Calculated properties

With r2SCAN meta-GGA, we obtain for PaRuB4 (Cmmm, no. 65) a free-carrier plasma frequency of 3.01 eV, a √⟨v_F²⟩ of 2.93 ×10⁵ m/s, a ρ_0 × λ of 17.3 ×10⁻¹⁶ Ω m², a lowest Drude plasma frequency of 1.89 eV, a maximum plasma energy ħω_p of 3.97 eV and a ρλ product along the best axis of 10.4 ×10⁻¹⁶ Ω m². Calculations on BeAlF5 (C2/c, no. 15) with r2SCAN meta-GGA yield a m_e* (DOS) of 0.60 m₀, an effective density of states for electrons at T = 300 K of 1.2e+19 cm⁻³, a ΔE to next CB of 3.52 eV, an effective mass of holes of 5.1 m₀, a m_h* (DOS) of 8.0 m₀ and an effective DOS N_v (T = 300 K) of 5.7e+20 cm⁻³. Calculations on Zr6Ru5Ir (Immm, no. 71) with r2SCAN meta-GGA yield an average interband ε₂ between 800 and 2500 nm of 33. Calculations on MnPO4 (manganese(III) orthophosphate) (C2/c, no. 15) with r2SCAN+U yield a root-mean-square displacement of Mn along one axis at 298 K of 0.071 Å, a root-mean-square displacement of P along one axis at 298 K of 0.062 Å and a root-mean-square displacement of O along one axis at 298 K of 0.082 Å. With r2SCAN meta-GGA, we obtain for LiNb3O6 (P63/mcm, no. 193) a magnetic moment per atom of 0.00 Bohr magnetons per atom. Calculations on CrNi9Ga2 (P4/mmm) with r2SCAN meta-GGA yield a chromium electric field gradient (V_zz) of 1.54 ×10²¹ V/m², a chromium electric field gradient (EFG) asymmetry parameter of 0.00, a modulus of the chromium nuclear quadrupole coupling e²Qq/h of 5.57 MHz, a position of the highest-frequency peak in the chromium NQR spectrum of 2.78 MHz, a gallium electric field gradient (V_zz) of 0.10 ×10²¹ V/m² and a gallium electric field gradient (EFG) asymmetry parameter of 0.00. With r2SCAN meta-GGA, we obtain for V4SnC2Sb (P-6m2, no. 187) a modulus of the antimony nuclear quadrupole coupling e²Qq/h of 337 MHz and a position of the highest-frequency peak in the antimony NQR spectrum of 101 MHz. Calculations on FeRh2In (P4/mmm) with PBEsol+SOC yield a calculated bandgap energy of 0.00 eV. With r2SCAN meta-GGA, we obtain for Sc2NiRh (P4/mmm, no. 123) a second-order elastic constant C11 of 206 GPa, a second-order elastic constant C12 of 91.8 GPa, a second-order elastic constant C13 of 96.9 GPa, a second-order elastic constant C33 of 208 GPa, a second-order elastic constant C44 of 53.7 GPa and a second-order elastic constant C66 of 29.4 GPa. With r2SCAN+rVV10, we obtain for Li3Mg2Sn3 (C2/m) a ρ_calc of 4.09 g/cm^3, an energy relative to competing phases of 109 meV per atom, an energy of cohesion of 2.60 eV/atom and a DOS(E_F) of 0.26 per eV per atom. Calculations on Ho2O2(CN2) (P-3m1, no. 164) with HSE06 hybrid DFT (remark: 4f levels left out) yield a calculated smallest valence-to-conduction band separation at the same k-point of 5.21 eV. When SrRuO3 (orthorhombic) is measured, the saturation moment per atom is 0.28 μB (low temperature). With AM05, we obtain for SrRuO3 (Imma) a magnetic moment per atom of 0.35 Bohr magnetons per atom. With r2SCAN+rVV10, we obtain for a hexagonal Be (0001)/cubic MgAl2O4 (100) junction a shortest interatomic distance across the interface of 1.60 Å. Calculations on MnRh2Ga3 (P4/mmm) with r2SCAN meta-GGA yield a manganese electric field gradient (V_zz) of 3.37 ×10²¹ V/m², a manganese electric field gradient (EFG) asymmetry parameter of 0.00, a modulus of the manganese nuclear quadrupole coupling e²Qq/h of 26.9 MHz, a position of the highest-frequency peak in the manganese NQR spectrum of 8.07 MHz, a rhodium electric field gradient (V_zz) of 3.19 ×10²¹ V/m² and a rhodium electric field gradient (EFG) asymmetry parameter of 0.00. Calculations on electron transport in low-pressure magnesium boronitride with r2SCAN+SOC yield a thermopower S with 1e+18 carriers/cm³ at 300 K of -367 uV/K, a thermopower S with 1e+19 carriers/cm³ at 300 K of -182 uV/K and a thermopower S with 1e+20 carriers/cm³ at 300 K of -47 uV/K. With r2SCAN meta-GGA, we obtain for BaSr3Au3 (Cmcm, no. 63) a worst-axis ρ_0λ of 49.1 ×10⁻¹⁶ Ω m². Calculations on CuSc5Se8 (F-43m) with r2SCAN meta-GGA yield a second-order elastic constant C11 of 87.5 GPa, a second-order elastic constant C12 of 56.5 GPa and a second-order elastic constant C44 of 28.4 GPa. Calculations on La3Zn2Al4 (C2/m, no. 12) with r2SCAN meta-GGA yield a second-order elastic constant C46 of -4.1 GPa. With r2SCAN meta-GGA, we obtain for Eu8In3 (001) (P-1, no. 2) (outermost layer 3 Eu, subsurface In) an E_vac − E_F of 2.47 eV. Calculations on La6Ir3Cu (P21/m, no. 11) with r2SCAN meta-GGA yield an E_form of -0.60 eV/atom. With DFT (PBEsol), we obtain for MgCdZn2S4 (Cm, no. 8) ((001) plane strained biaxially by +1.6%) (remark: without LO-TO splitting) a highest phonon wavenumber at q = 0 (without LO–TO splitting) of 341 cm⁻¹. With r2SCAN+U+rVV10, we obtain for CuMnCl6 (C2/m) an effective DOS N_v (T = 300 K) of 2.3e+20 cm⁻³, an E(VB) − E(VB−1) in the spin channel of the valence-band maximum of 0.48 eV and an E_VBM − E_VBM(opposite spin) of 0.37 eV. With HSE06 hybrid DFT, we obtain for the complex formed by a N substitutional on O and a Ta substitutional on Sn in rutile tin(IV) oxide a metastable transition level (5+/4+) above E_v of 0.36 eV, a metastable transition level (5+/4+) below E_c of 2.48 eV, a metastable transition level (4+/3+) above E_v of 0.49 eV, a metastable transition level (4+/3+) below E_c of 2.35 eV, a metastable triple donor level (3+/2+) above E_v of 0.69 eV and a metastable triple donor level (3+/2+) below E_c of 2.15 eV. Calculations on Ga3PSb2 (I-4m2, no. 119) (at 0.5 GPa) with DFT (PBEsol) yield a minimum optical phonon frequency ω_min at the Γ point (imaginary modes negative) of 46.81 cm⁻¹, an orientation-averaged phonon thermal conductivity at 300 K of 16.49 W m-1 K-1, a κ_L perpendicular to c at 300 K of 17.85 W m-1 K-1 and an orientation-averaged phonon thermal conductivity at 300 K for isotopically pure material of 16.84 W m-1 K-1. Calculations on Ag8Al (I4/mmm, no. 139) with r2SCAN meta-GGA yield a closest Ag–Ag contact distance of 2.83 Å and a d_NN(Ag–Al) of 2.86 Å. Calculations on MgIr2 deposited on ZnTe (110) with r2SCAN meta-GGA yield an interface energy per unit area of 0.38 J m-2. With r2SCAN+U shifted to the HSE06 gap, we obtain for ZnNiGe2O6 (P21/c, no. 14) a long-wavelength limit of the optical refractive index n_∞ of 1.86, a clamped-ion dielectric permittivity ε(∞) of 3.44, a refractive index at 589 nm of 1.89, a zero-frequency electronic birefringence Δn(0) of 0.030, a birefringence at a wavelength of 589 nm of 0.030 and an Abbe number of 39. With DFT (PBEsol), we obtain for Ga2MoWO8F2 (P-4m2, no. 115) (uniaxially strained by -1.6% along [100]) (remark: without LO-TO splitting) a highest phonon wavenumber at q = 0 (without LO–TO splitting) of 1015 cm⁻¹. Calculations on La4AgIn3 (P4/mmm, no. 123) with r2SCAN meta-GGA yield an average Bader volume of La of 26.1 Å3, an average Bader volume of Ag of 30.1 Å3 and an average Bader volume of In of 35.4 Å3. Calculations on CoGa2Al6 (10-10) (P-62m, no. 189) (11.8 Å slab) with DFT (PBEsol) yield an E_vac − E_F of 4.33 eV. With SevenNet-0 (machine-learned potential), we obtain for NbMoCo3Al3 (Pmm2, no. 25) a minimum optical phonon frequency ω_min at the Γ point (imaginary modes negative) of -32.79 cm⁻¹. Calculations on YWN3 (C2/m, no. 12) with HSE06 hybrid DFT yield a calculated bandgap energy of 1.40 eV.